Computed values

Ba2FeUO6 in Fm-3m was studied in r2SCAN+U shifted to the HSE06 gap, where its direct-transition absorption onset at α = 10 × 10⁴ cm⁻¹ equals 4.78 eV, its direct absorption coefficient at 589 nm equals 0.00 per μm and its maximum theoretical PV efficiency for a 0.5-micrometer-thick absorber (direct absorption only) equals 0.0 %.

Within r2SCAN+U, Cs2UOCl5 in I4mm is found to have a magnetic polarization J of 0.039 T.

Within r²SCAN, BaNi3Au2 in P6/mmm is found to have a B_0 of 101 GPa.

Ir6Zn5Ga in Immm was studied in r²SCAN, where its unscreened free-electron (Drude) plasma energy equals 7.18 eV, its smallest principal Drude plasma energy ħω_p equals 6.96 eV, its lowest plasmon energy equals 20.13 eV, its localised surface plasmon Q factor (−ε_1/ε_2) for 633 nm light equals 0.06, its percentage of solar radiation absorbed by an opaque slab equals 34 % and its T_vis of a 10 nm film equals 41 %.